Q: What does r²SCAN give for Zn₂GaSbO₆ (No. 146)?
A: The energy above hull is 42 meV/atom, the cohesive energy is 4.25 eV/atom, the density is 6.66 g/cm³ and the formation energy with spin-orbit coupling is -1.710 eV/atom.

Task: estimate the r²SCAN result for α-lithium nitride.
Answer: hole mass (in the ab plane) 1.1 m_e and hole mass (along c) 5.2 m_e

Q: What does r2SCAN+rVV10 give for Pnma NiGe(001) on I4/mmm Ba2HfS4(001)?
A: The shortest distance across is 2.44 Å and the interface dipole is 1.54 eV.

Task: estimate the r²SCAN result for a neutral W-on-Mo antisite (site 2 of 5) in WMo11 (Immm) (24-atom cell).
Answer: mean outward shift of the defect site's first shell of neighbours 0.002 Å and largest shift of a host atom 0.004 Å

Q: What does HSEsol give for KY(TeO3)2 (Pnma)?
A: The formation energy is -1.96 eV/atom.

Task: estimate the r2SCAN+rVV10 result for C₁₁H₁₃CuNO₆ (No. 4).
Answer: shear modulus 8.8 GPa, Young's modulus 23.0 GPa, Poisson ratio 0.30, density 1.79 g/cm³, hydrostatic bulk modulus 19.1 GPa and universal anisotropy index 0.28

Q: What does r²SCAN give for ScTi3Sb2 (I4mm)?
A: The nearest neighbours (Ti–Ti) is 2.83 Å, the nearest neighbours (Sc–Sb) is 2.84 Å and the nearest neighbours (Ti–Sb) is 2.85 Å.

Q: What does r²SCAN give for PdAl (No. 198) (remark: doubtful)?
A: The density of states within about 0.4 eV of the Fermi level is 0.214 states/eV per atom.

Q: What does r²SCAN give for Pd₅AuSb (No. 123)?
A: The elastic constant (C11) is 186 GPa, the elastic constant (C12) is 134 GPa, the elastic constant (C13) is 141 GPa, the elastic constant (C33) is 192 GPa, the elastic constant (C44) is 62.6 GPa and the elastic constant (C66) is 53.7 GPa.

Task: estimate the r2SCAN+rVV10 result for ZrTiS₄ (No. 12).
Answer: mean on site force constant (Zr) 178 N/m, mean on site force constant (Ti) 129 N/m and mean on site force constant (S) 129 N/m

Task: estimate the r2SCAN with HSE06 band edges result for Ru on Nb's site in ferroelectric LiNbO3 (R3c).
Answer: transition level above valence band (+1/0) 1.71 eV, transition level below conduction band (+1/0) 3.32 eV, transition level above valence band (0/-1) 3.19 eV and transition level below conduction band (0/-1) 1.84 eV

Task: estimate the r2SCAN+U shifted to the HSE06 gap result for V3O2(BO3) (P21212).
Answer: refractive index at long wavelengths 2.53, electronic permittivity 6.39, refractive index at 589 nm 1.89, birefringence at long wavelengths 0.611, birefringence at 589 nm 0.151 and onset of direct absorption at 1 per μm 1.27 eV

Q: What does r²SCAN give for SmCuAl (No. 189)?
A: The states at the Fermi level per eV per atom of its element (Sm 5d) is 0.98, the states at the Fermi level per eV per atom of its element (Cu 3d) is 0.099 and the states at the Fermi level per eV per atom of its element (Al 3p) is 0.52.

Q: What does r²SCAN give for HfSiO4 (Pnc2) (on the lattice of SiGeO4) (remark: doubtful: two programs disagree under PBEsol)?
A: The lowest optical phonon at the zone centre (negative if imaginary) is -76.65 cm⁻¹.

Task: estimate the r2SCAN with HSE06 band edges result for a Ga-for-In substitution in ZrAuIn (No. 216) (in the growth environment that most promotes this defect).
Answer: formation energy with Fermi level in mid gap 0.21 eV

Task: estimate the vdW-DF2 result for Pt₈Pd₂ZnHg (No. 139).
Answer: formation energy -0.02 eV/atom

Task: estimate the r²SCAN result for Ag4GaAl3 (C2/m).
Answer: interband ε2 (3 eV) 9.9 and interband ε2 (5 eV) 3.7

Task: estimate the optPBE-vdW result for a Ta-for-Ti substitution in TiW₆ (No. 166) (on 1 of 4 sublattice sites) (remark: doubtful: it includes the strain energy of another functional's geometry).
Answer: substitution energy 0.16 eV

Q: What does r²SCAN give for Mg₂AuIn₂ (No. 139)?
A: The absorption of a small sphere in water (400 to 700 nm) is 5.7 μm²/μm³ and the absorption of a small sphere in water (700 to 1350 nm) is 1.4 μm²/μm³.

Task: estimate the PET-OMat-S (machine-learned potential) result for neutral antisite Se on the Pb sublattice in HPbSeBr (No. 12) (vs. pure elements, 24 atoms/cell) (remark: doubtful: it includes the strain energy of another functional's geometry).
Answer: formation energy 1.67 eV

Task: estimate the r²SCAN result for AgTeOF₃ (No. 86).
Answer: computed least direct gap slope with log volume -0.19 eV and hydrostatic bulk modulus 39.8 GPa

Q: What does r2SCAN+U give for β-sodium ferrite (for T = 300 K)?
A: The cubic forces at classical thermal displacements percent of harmonic is 20, the four phonon percent of heat carrying phonons scattering is 9 and the tunnelling percent of conductivity is 5.

Q: What does r²SCAN give for SiO2 (C2221) (remark: signs depend on the cell's orientation)?
A: The ions' part of the Pockels coefficient (r41) is 0.06 pm/V, the ions' part of the Pockels coefficient (r63) is 0.03 pm/V and the ions' part of the Pockels coefficient (r52) is 0.01 pm/V.

Task: estimate the r2SCAN+rVV10 result for the (101̄0) facet of Cs₃Nb₂Br₉ (No. 194) (terminated by Br over a half-occupied layer of Cs and 4 Br).
Answer: moment within spheres of topmost atoms (Nb) 0.60 μB

Q: What does r2SCAN+rVV10 with HSE06 band edges give for a SrO₂(001)/cubic HfO₂(110) junction?
A: The valence offset (film less substrate) is 0.32 eV and the conduction offset (film less substrate) is -0.40 eV.

Q: What does r²SCAN give for Ba₂InZrO₆ (No. 123)?
A: The states at the Fermi level per eV per atom of its element (Ba 5d) is 0.030, the states at the Fermi level per eV per atom of its element (In 5s) is 0.002, the states at the Fermi level per eV per atom of its element (In 5p) is 0.013, the states at the Fermi level per eV per atom of its element (Zr 4d) is 0.010 and the states at the Fermi level per eV per atom of its element (O 2p) is 0.77.

Task: estimate the r2SCAN shifted to the HSE06 gap result for LaNpN3 (Pnma).
Answer: computed onset above band gap 0.19 eV, onset of direct absorption at 10 per μm 2.62 eV, direct absorption at 589 nm 0.055 per μm and efficiency of an ideal solar cell 0.5 μm thick by direct absorption 16.2 %

Q: What does r2SCAN+DMFT at 600 K, paramagnetic give for V₅CrGa₃N₃ (No. 12)?
A: The instantaneous local moment by DMFT is 2.5 μB and the paramagnet's gap by DMFT is 0.0 eV.

Task: estimate the PET-OMAD-S (machine-learned potential) result for In₆S₄Se₂Te₃ (No. 8) (remark: doubtful: it includes the strain energy of another functional's geometry).
Answer: formation energy -0.41 eV/atom

Q: What does rev-vdW-DF2 give for aluminum monosulfide (No. 164)?
A: The bulk modulus is 34 GPa.

Task: estimate the r²SCAN result for the (0 1 0) facet of AgGaSeS (No. 9) (terminated by S over Ga, from the bulk band edges).
Answer: surface electron affinity 4.66 eV

Task: estimate the r2SCAN's bands fitted to HSE06's (with spin-orbit coupling) result for Au3NbTe4 (P-43m) (temperature: 900, bands: hse06, doping: 19).
Answer: band gap of the bands used, in HSE06 with spin-orbit coupling, negative for an overlap 1.46 eV